Simulation summary

Q: What does PBEsol+D3 give for K2CdO2 [I4/mmm] (remark: without LO-TO splitting)?
A: The highest optical phonon frequency at Γ is 633 cm⁻¹.